## Mg3O2Se in Cc
HSE results
mean distance from O to its 4 nearest neighbours: 2.018 Å